{"compound": "barium gadolinium niobate double perovskite", "space_group": "I4/m, #87", "method": "r2SCAN", "T_C [K]": 0.70, "T_MF [K]": 0.89, "Weiss constant θ [K]": 0.89, "magnon energy bandwidth [meV]": 0.095, "D_sw [meV Å²]": 0.37, "exchange stiffness [pJ/m]": 0.01}